Task: estimate the r2SCAN+rVV10 result for trigonal H₆O₁₀S₂Sr in P-3.
Answer: crystal density 2.81 g/cc, E_hull (compound itself excluded from the hull) 6 meV atom⁻¹ and cohesive energy Ec 4.25 eV/atom

Q: What does r2SCAN give for hexagonal AsLiSr in P-6m2?
A: The crystal density is 3.93 g/cc, the E_hull (compound itself excluded from the hull) is 30 meV atom⁻¹ and the cohesive energy Ec is 3.26 eV/atom.

Experimentally, BeSiZr (P63/mmc) has a density of 4.95 g/cm³ (filled NiAs type, X-ray diffraction).
Task: estimate the r2SCAN result for hexagonal BeSiZr in P6₃/mmc.
Answer: crystal density 4.89 g/cc, E_hull (compound itself excluded from the hull) -106 meV atom⁻¹, cohesive energy Ec 5.50 eV/atom and DOS at the Fermi level 0.14 per eV per atom

Q: What does r2SCAN give for rhombohedral Pt₃ZnZr₂ in R-3m?
A: The crystal density is 13.52 g/cc, the cohesive energy Ec is 5.84 eV/atom and the DOS at the Fermi level is 0.57 per eV per atom.

Task: estimate the PBE result for orthorhombic B₄MoV₂ in Immm.
Answer: crystal density 6.40 g/cc, E_hull (compound itself excluded from the hull) 49 meV atom⁻¹, cohesive energy Ec 6.68 eV/atom and DOS at the Fermi level 0.40 per eV per atom

Q: What does r2SCAN+rVV10 give for monoclinic IMgSbSe₂ in C2/m?
A: The crystal density is 5.19 g/cc and the cohesive energy Ec is 3.12 eV/atom.

Q: What does r2SCAN give for Mg2B3C in P-6m2?
A: The crystal density is 2.88 g/cc, the E_hull (compound itself excluded from the hull) is 90 meV atom⁻¹, the cohesive energy Ec is 5.03 eV/atom and the DOS at the Fermi level is 0.12 per eV per atom.

Q: What does r2SCAN+D4 give for Al2NbO5F in C2/m?
A: The crystal density is 4.12 g/cc and the E_hull (compound itself excluded from the hull) is 65 meV atom⁻¹.

Q: What does r2SCAN+U give for tetragonal Ca₃Cl₂Fe₂O₅ in I4/mmm?
A: The crystal density is 3.67 g/cc and the E_hull (compound itself excluded from the hull) is 20 meV atom⁻¹.

Task: estimate the r2SCAN result for rhombohedral Al₂CN₂Si in R3m.
Answer: crystal density 3.25 g/cc, E_hull (compound itself excluded from the hull) 35 meV atom⁻¹ and cohesive energy Ec 6.00 eV/atom

Experimentally, Cl2Pd (phase not stated) has a density of 4 g/cm³ (291 K) and a cohesive energy of 2.83 eV per atom (heats of formation).
Q: What does r2SCAN+rVV10 give for γ-Cl₂Pd?
A: The crystal density is 4.53 g/cc and the cohesive energy Ec is 3.07 eV/atom.

Q: What does r2SCAN give for CaLa3Co3C3 in Pmmm?
A: The crystal density is 5.48 g/cc, the cohesive energy Ec is 5.21 eV/atom and the DOS at the Fermi level is 0.57 per eV per atom.